Calculated properties

According to WC, VSnSe4 [P-3m1] (remark: another spin order may be lower) has a total magnetic moment of 1.14 μB/formula unit.

At the PBE level, Rb2PdCl4 (rubidium tetrachloropalladate) [P4/mmm] shows a total magnetic moment of 0.00 μB/formula unit.

According to r2SCAN, Ti2ZnGe3 [Amm2] has a total magnetic moment of 0.00 μB/formula unit.

At the r2SCAN level, RbKCuBr4 [I-4m2] (remark: another spin order may be lower) shows a total magnetic moment of 1.00 μB/formula unit.